Task: estimate the r²SCAN result for Ag2Co2O3 (space group P21/c, no. 14).
Answer: magnetic moment 0.00 μB per atom

Task: estimate the r2SCAN+U result for Ba2YFe3O8 (space group P4/mmm, no. 123).
Answer: magnetic moment 0.00 μB per atom

Task: estimate the HSE06 result for LuMg2TaO6 (space group R3, no. 146).
Answer: magnetic moment 0.00 μB per atom

Task: estimate the r²SCAN result for La2ZnSnO6 (space group R-3, no. 148).
Answer: magnetic moment 0.00 μB per atom

Q: What does r2SCAN+rVV10 give for NaCuFe2S4 (space group Cm, no. 8)?
A: The magnetic moment is 0.00 μB per atom.

Task: estimate the r²SCAN result for Ba2MgAl3 (space group R-3m, no. 166).
Answer: magnetic moment 0.00 μB per atom

Task: estimate the r2SCAN+rVV10 result for Lu5Pb3 (space group P63/mcm, no. 193).
Answer: magnetic moment 0.00 μB per atom

Q: What does r2SCAN+U give for cobalt(III) oxide (space group P-1, no. 2)?
A: The magnetic moment is 0.00 μB per atom.